{"formula": "monoclinic Ag₃SbS₃", "sg": "P2₁/c", "xc": "r²SCAN", "rms atomic displacement of silver per Cartesian direction at 0 K [Å]": 0.056, "rms atomic displacement of antimony per Cartesian direction at 0 K [Å]": 0.044, "rms atomic displacement of sulfur per Cartesian direction at 0 K [Å]": 0.057}
{"formula": "tetragonal Zn₂PtO₄", "sg": "P4₃22", "xc": "r²SCAN", "rms atomic displacement of zinc per Cartesian direction at 0 K [Å]": 0.041, "rms atomic displacement of platinum per Cartesian direction at 0 K [Å]": 0.025, "rms atomic displacement of oxygen per Cartesian direction at 0 K [Å]": 0.051}
{"formula": "rhombohedral Y₃In₃HfSe₈", "sg": "R-3m", "xc": "r2SCAN+rVV10", "rms atomic displacement of yttrium per Cartesian direction at 0 K [Å]": 0.041, "rms atomic displacement of indium per Cartesian direction at 0 K [Å]": 0.055, "rms atomic displacement of hafnium per Cartesian direction at 0 K [Å]": 0.035, "rms atomic displacement of selenium per Cartesian direction at 0 K [Å]": 0.044}
{"formula": "CsTe2O6", "sg": "R-3m", "xc": "r²SCAN", "rms atomic displacement of cesium per Cartesian direction at 0 K [Å]": 0.050, "rms atomic displacement of tellurium per Cartesian direction at 0 K [Å]": 0.029, "rms atomic displacement of oxygen per Cartesian direction at 0 K [Å]": 0.060}
{"formula": "monoclinic Ca₂SiO₄", "sg": "P2₁/c", "xc": "r²SCAN", "rms atomic displacement of calcium per Cartesian direction at 0 K [Å]": 0.047, "rms atomic displacement of silicon per Cartesian direction at 0 K [Å]": 0.042, "rms atomic displacement of oxygen per Cartesian direction at 0 K [Å]": 0.058}
{"formula": "CuAu-ordered Ga2AsP", "sg": "P-4m2", "xc": "r²SCAN", "rms atomic displacement of gallium per Cartesian direction at 0 K [Å]": 0.042, "rms atomic displacement of arsenic per Cartesian direction at 0 K [Å]": 0.039, "rms atomic displacement of phosphorus per Cartesian direction at 0 K [Å]": 0.047}
{"formula": "galena (PbS)", "xc": "r2SCAN+rVV10", "rms atomic displacement of lead per Cartesian direction at 0 K [Å]": 0.039, "rms atomic displacement of sulfur per Cartesian direction at 0 K [Å]": 0.060}
{"formula": "monoclinic Eu(OH)Br", "sg": "C2/m", "xc": "r²SCAN", "rms atomic displacement of europium per Cartesian direction at 0 K [Å]": 0.041, "rms atomic displacement of oxygen per Cartesian direction at 0 K [Å]": 0.066, "rms atomic displacement of hydrogen per Cartesian direction at 0 K [Å]": 0.156, "rms atomic displacement of bromine per Cartesian direction at 0 K [Å]": 0.052}
{"formula": "cubic Mn₃Cr₄CmO₁₂", "sg": "Im-3", "xc": "r2SCAN+U", "rms atomic displacement of manganese per Cartesian direction at 0 K [Å]": 0.040, "rms atomic displacement of chromium per Cartesian direction at 0 K [Å]": 0.034, "root-mean-square displacement of Cm along one axis at 0 K [Å]": 0.029, "rms atomic displacement of oxygen per Cartesian direction at 0 K [Å]": 0.053}
{"formula": "MgV4S8", "sg": "F-43m", "xc": "r²SCAN", "rms atomic displacement of magnesium per Cartesian direction at 0 K [Å]": 0.055, "rms atomic displacement of vanadium per Cartesian direction at 0 K [Å]": 0.043, "rms atomic displacement of sulfur per Cartesian direction at 0 K [Å]": 0.049}
{"formula": "Fe3Co", "sg": "P4/mmm", "xc": "r²SCAN", "rms atomic displacement of iron per Cartesian direction at 0 K [Å]": 0.038, "rms atomic displacement of cobalt per Cartesian direction at 0 K [Å]": 0.037}
{"formula": "orthorhombic Sr₅Al₂As₆", "sg": "Pbam", "xc": "r2SCAN+rVV10", "rms atomic displacement of strontium per Cartesian direction at 0 K [Å]": 0.044, "rms atomic displacement of aluminum per Cartesian direction at 0 K [Å]": 0.054, "rms atomic displacement of arsenic per Cartesian direction at 0 K [Å]": 0.043}